DFT results

BaVO3 (Cmc21) was studied in r2SCAN+U+rVV10 (remark: the magnetic order is undecided), where its magnetic moment equals 1.0 μB per formula unit.

Within PBEsol+SOC, Mn2Co3Ga (P-3m1) (remark: other calculations of this phase find no net moment) is found to have a magnetic moment of 8.00 μB per formula unit.

In₂PdRh (Fm3̄m, cubic) was studied in r2SCAN, where its magnetic moment equals 0.00 μB per formula unit.

Within HSE06, FeLaO₃ (Pm3̄m, cubic) (remark: another spin order may be lower) is found to have a magnetic moment of 5.00 μB per formula unit.

BaAlO2(O2) (P-1) was studied in r2SCAN (remark: the magnetic order is undecided), where its magnetic moment equals 0.50 μB per formula unit.

Within r2SCAN, Pd₂ZnSiO₅ (I4̄2d, tetragonal) is found to have a magnetic moment of 0.00 μB per formula unit.

VW₃S₅Se₃ (P3m1, trigonal) was studied in LDA (remark: another spin order may be lower), where its magnetic moment equals 0.60 μB per formula unit.

Within r2SCAN, Zn₅Fe₄ (I4/mmm, tetragonal) is found to have a magnetic moment of 10.59 μB per formula unit.

siderite (FeCO₃) (R3̄c, rhombohedral) was studied in r2SCAN+rVV10 (remark: not the ground state), where its magnetic moment equals 0.00 μB per formula unit.

SrMn3(P2O7)2 (P21/c) was studied in r2SCAN+U, where its magnetic moment equals 5.00 μB per formula unit.

B₇O₉F₃ (R3, rhombohedral) was studied in PBE, where its magnetic moment equals 0.00 μB per formula unit.

CuSO₄·3H₂O (Cc, monoclinic) was studied in r2SCAN+U, where its magnetic moment equals 1.00 μB per formula unit.